Calculated properties

* GeO (Pca21), Mg on Ge's site: r²SCAN+rVV10 with HSE06 band edges no. of unpaired electrons for defect charge 0 0.00, no. of unpaired electrons for defect charge -1 1, no. of unpaired electrons for defect charge -2 0.00
* Bi3InSe6 (R3m), holes: r²SCAN + spin-orbit coupling (remark: The undoped crystal's own electrons and holes change the coefficient by 10 μV/K or more up to 10¹⁸ per cm³ at 300 K, up to 10¹⁹ at 600 K and up to 10²⁰ at 900 K, and the second set's often at heavier doping and lower temperature too. Those values, of which some even have their sign reversed, hang on the gap, and on giving electrons and holes the same relaxation time. r2SCAN usually makes a gap too narrow. HSE06 gives these bands a gap of 0.29 eV) Seebeck coefficient at 900 K and a carrier concentration of 1e+18 cm⁻³ -98 μV K⁻¹, Seebeck coefficient at 900 K and a carrier concentration of 1e+20 cm⁻³ 213 μV K⁻¹, Seebeck coefficient at 900 K and a carrier concentration of 1e+21 cm⁻³ 138 μV K⁻¹
* RbK2BiI6 (R3, No. 146): r²SCAN+rVV10 V/N 48.0 Å³ per atom
* monoclinic SiAs (C2/m, No. 12): HSE06+D3(BJ) lowest zone-centre optic mode frequency (negative when imaginary) 70.88 cm-1
* Mn7CrO16 (P2/m, No. 10): r²SCAN+U Curie point 53 K, MFA critical temperature T_c 101 K, Curie–Weiss temperature 99 K, energy width of the spin-wave spectrum 34 meV, spin-wave stiffness coefficient 11 meV Å², A_ex 0.37 pJ/m
* Ba2AlIO6 (Fm-3m, No. 225): r2SCAN G 87 GPa, E 220 GPa
* CsHg2Br5 (P21/m, No. 11): r²SCAN+rVV10 effective mass of electrons at an angle of 3° to the crystallographic a axis 0.20 m₀, m_e* at 3° from the ab-plane normal 0.70 m₀, conduction-band effective mass along b 0.71 m₀
* LaTcNiSi2 (I-4m2, No. 119): r2SCAN ΔE_f -0.73 eV per atom
* InGeSbO6 (P42nm, No. 102), Sb-121 Mossbauer data: r2SCAN δ_IS (Sb, rel. to InSb) 8.26 mm/s, signed quadrupole coupling constant (QCC) of Sb 1.81 mm/s, electric field gradient (EFG) V_zz at antimony nuclei -4.14 ×10²¹ V/m², Sb quadrupolar asymmetry parameter η_Q 0.18
* KNiP3O9 (R3, No. 146): r²SCAN+U ΔE_f -2.35 eV per atom
* Hf4SnPbAs6 (I-42m, No. 121): r2SCAN (remark: without LO-TO splitting) highest optical phonon frequency at Γ 232 cm-1
* alpha-GaN, F on the N site neighboring S on the N site (F(N)–S(N)): HSE06 metastable trap level E_t − E_v (+3/+2) 2.10 eV, metastable trap depth E_c − E_t (+3/+2) 1.10 eV, metastable trap level E_t − E_v (+2/+1) 1.55 eV, metastable trap depth E_c − E_t (+2/+1) 1.64 eV
* Ag4TeO5 (I4/m, No. 87), (100) surface plane, 12.4-Å-thick slab: LDA computed band gap 0.00 eV
* TiPd12Sb3 (P4/mmm): r2SCAN DOS at the Fermi level 0.65 per eV per atom
* Ba2YWO6 (R-3m, No. 166): r²SCAN+U antiferromagnetic transition temperature 11 K, MFA critical temperature T_c 16 K, Curie–Weiss temperature -2.6 K, energy width of the spin-wave spectrum 12 meV, spin-wave velocity along the fastest direction 5.1 km s⁻¹, min. magnon speed 2.7 km s⁻¹
* Ta5Zn (P4/mmm, No. 123): r2SCAN interband ε_2 at 0.5 eV 77, interband ε_2 at 0.75 eV 57, interband ε_2 at 1 eV 45, interband ε_2 at 1.25 eV 30, interband ε_2 at 1.5 eV 25, interband ε_2 at 2 eV 20